Calculated properties

crystal	space group	case	theory	result
Mg2O3Zn	Immm, no. 71	temperature: 300	HSE06	component of the lattice thermal conductivity tensor along c at 300 K (DFT-HSE06, BTE) 15.99 W m-1 K-1
ordered CdGe0.5Si0.5P2	I-4, no. 82	As substitutional on Si (As(Si))	r2SCAN with HSE06 band edges	full width at half maximum of the emission band at 300 K for hole capture at charge 0 0.26 eV
BaCaFeSe3	Cmcm, no. 63	-	r²SCAN	Curie–Weiss θ -135 K
C2H5N4O3PZn	C2/c, no. 15	-	r2SCAN+rVV10	E_f -0.75 eV per atom